Computed values

MgSc3Pt2 in P4/mmm, No. 123; PET-MAD-S 1.6 (machine-learned potential); mean atomic volume: 19.3 A^3/atom